DFT results

crystal, space group, system, method, remark, result
Ca4Ir2Zn3, C2/m, -, r²SCAN, -, "ε″ (interband, 3 eV) 7.9; ε″ (interband, 5 eV) 4.3"
In2Ga4SeS5, Cc, -, r2SCAN+rVV10, -, shear modulus of elasticity 20 GPa; E 49 GPa
ZrTe2Br2, C2/m, -, HSE06, -, theoretical electronic band gap 0.73 eV
Cs4CaMg3F12, R-3m, -, r²SCAN, -, mean atoms-in-molecules (AIM) charge on Cs 0.92 e; mean atoms-in-molecules (AIM) charge on Ca 1.68 e; mean atoms-in-molecules (AIM) charge on Mg 1.79 e; mean atoms-in-molecules (AIM) charge on F -0.89 e
Li5NiMn2O8, C2/m, -, HSE06, -, size of the largest magnetic moment inside any manganese atomic sphere 2.63 μB; size of the largest magnetic moment inside any nickel atomic sphere 0.95 μB
TaSe2, R-3m, -, r2SCAN+rVV10, -, one-dimensional r.m.s. amplitude of vibration of tantalum atoms at 0 K 0.032 Å; one-dimensional r.m.s. amplitude of vibration of selenium atoms at 0 K 0.038 Å
La2Rh2In, Immm, -, r²SCAN, -, In 5s orbital occupancy per atom 1.1; centroid of the occupied In 5s PDOS (EF = 0) -6.03 eV; In 5p orbital occupancy per atom 2.0; centroid of the occupied In 5p PDOS (EF = 0) -2.27 eV
mercury(I) perrhenate (HgReO4), P21/c, -, HSE06, -, theoretical smallest valence-to-conduction band separation at the same k-point 3.60 eV; theoretical SOC-corrected band gap 3.58 eV
ordered In0.75Ga0.25Se, R3m, "Vac(Ga)⁰, supercell size: 32 atoms", LDA, "doubtful: the moment doesn't fit the electron count, so bands are partly filled on this k-mesh", theoretical energy gap between occupied and unoccupied states 0.000 eV
Ta8Rh, I4/mmm, (3 0 1) surface plane, r²SCAN, -, specific surface energy 2.66 J/m^2
Pd3Pt2In, P21/m, -, r²SCAN, -, real dielectric function ε1(633 nm) -12; absorptive part ε2 of the complex permittivity for 633 nm light 20
junction between ZnO and Mg0.3125Zn0.6875O (substrate: ZnO(0001)), -, -, HSE06 + spin-orbit coupling, this method failed a lab check: barrier for holes, valence band offset ΔEv (positive if lower in Mg0.3125Zn0.6875O) 0.281 eV
Ba2Sn5Ge, I4mm, -, r²SCAN, -, shear modulus of elasticity 14.2 GPa; E 37.4 GPa; Poisson's ratio (μ) 0.32; ρ 6.00 g cm⁻³; hydrostatic bulk modulus 33.3 GPa; universal anisotropy factor AU 0.50
I4/mcm TiSb2(110) on P63mc InN(11-20), -, -, r2SCAN+rVV10, -, minimum atom–atom distance between film and substrate 1.79 Å; potential step due to the interface dipole 0.48 eV
La8Cu3O16, P1, -, r²SCAN, -, splitting between the top valence band and the next same-spin band 0.14 eV
CaLaCu, Cmcm, on the lattice of CaLaNi, r²SCAN, -, "near-Fermi-level density of states (DOS, window half-width ≈ 0.2 eV) 0.945 states/eV per atom"
InSn2I5, I4/mcm, -, r2SCAN+rVV10, -, K/μ 1.70; P-wave velocity VP 2.28 km s⁻¹; transverse acoustic velocity 1.31 km s⁻¹; Debye-averaged speed of sound 1.46 km s⁻¹; T_Debye 131 K; minimal lattice thermal conductivity (k_min) 0.25 W/(m K)
Nb5Te4, I4/m, -, PBEsol+DMFT at 600 K with a fixed double counting, -, magnetic-ion share of the DMFT DOS at the gap edge where that share is smaller (0 if gapless or if a wide band sets the gap) 0.00 %
Cu3Zn(OH)6Cl2, P-3m1, -, r2SCAN + spin-orbit coupling, -, spin magnetisation 0.18 T
ScBiS3, R3c, "under biaxial strain of +2% in the (0001) plane, other dimensions fixed", SCAN+rVV10, doubtful, electron band mass 0.66 m_e
Ti2Ru7, Fmmm, "+1.5% [001] uniaxial strain, lateral dimensions fixed", optB88-vdW, -, "near-Fermi-level density of states (DOS, window half-width ≈ 0.2 eV) 1.300 states/eV per atom"
K2ThI2Br4, I4/mmm, -, r2SCAN+rVV10, -, Bader volume averaged over K sites 26.6 Å^3; Bader volume averaged over Th sites 21.2 Å^3; Bader volume averaged over I sites 53.6 Å^3; Bader volume averaged over Br sites 42.8 Å^3
CuAlCOCl4, P-1, mobile electrons, r2SCAN + spin-orbit coupling, "The electrons are so heavy that they may hop rather than move in bands, which the calculation assumes", absolute Seebeck coefficient S(T = 900 K) at doping level N = 1e+18 cm⁻³ -849 μV/K; absolute Seebeck coefficient S(T = 900 K) at doping level N = 1e+19 cm⁻³ -650 μV/K; absolute Seebeck coefficient S(T = 900 K) at doping level N = 1e+20 cm⁻³ -452 μV/K; absolute Seebeck coefficient S(T = 900 K) at doping level N = 1e+21 cm⁻³ -252 μV/K
K3TaO4, Fmm2, -, r²SCAN, -, hole effective mass along the b axis 5.8 m_e; a-axis hole effective mass 7.8 m_e; hole effective mass along c 16 m_e